Simulation summary

When MgZn3S3Te (P3m1, trigonal) is calculated with BEEF-vdW, the unit cell volume is 188.0 Å³, the number of formula units Z is 1 and the volume per atom is 23.50 Å³.
When InCr4NiSe8 (F-43m, cubic) is calculated with vdW-DF2 (remark: doubtful: the cell isn't fully relaxed), the unit cell volume is 1314 Å³ and the number of formula units Z is 4.
When BP (R-3m, rhombohedral) is calculated with DFT (PBE), the volume of the unit cell (hexagonal axes) is 141.6 Å³ and the number of formula units Z is 6.
When LuVO3 (Pnma, orthorhombic) is calculated with r2SCAN+U, the volume of the conventional unit cell is 219.0 Å³ and the number of atoms in the cell is 20.